Simulation summary

Formula  Space group  Method  Result
Nd2MgSnO6  P2_1/c  r2SCAN  root mean square displacement (RMSD) of Sn along the crystallographic a axis at 298 K 0.056 Å; square root of the b-axis mean-square displacement of Sn at 298 K 0.056 Å; rms displacement of Sn along c at 298 K 0.056 Å; root mean square displacement (RMSD) of O along the crystallographic a axis at 298 K 0.078 Å; square root of the b-axis mean-square displacement of O at 298 K 0.078 Å; rms displacement of O along c at 298 K 0.080 Å
Sr3MnN3  Cmcm  r2SCAN  root mean square displacement (RMSD) of N along the crystallographic a axis at 298 K 0.095 Å; square root of the b-axis mean-square displacement of N at 298 K 0.090 Å; rms displacement of N along c at 298 K 0.097 Å